Computed values

As₂SnSe₅ [#1] was studied in PET-OMAD-S+D3(BJ) (machine-learned potential), where its conventional cell volume (Z = 1) equals 209.4 Å³.